First-principles data

Q: What does r²SCAN give for IrMo3Ta4 (Pmmm, No. 47)?
A: The bulk modulus is 255 GPa.

Q: What does SOGGA give for BaC2Fe2 (I4/mmm, No. 139) (+3% biaxial strain in (001), no Poisson relaxation)?
A: The density of states within about 0.2 eV of the Fermi level is 0.528 states/eV per atom, the energy relative to the unstrained cell is 29.43 meV/atom and the mean in-plane stress, positive in tension is 11.26 GPa.

Task: estimate the r2SCAN+rVV10 result for Al2STe2 (P21/c, No. 14).
Answer: calculated band gap 1.95 eV

Q: What does the study of a defect (r2SCAN+rVV10, against HSE06's band edges) give for interstitial H in Be4PoSe3 (Pmn21)?
A: The defect's formation energy in mid-gap, under the growth that favours it is 0.63 eV.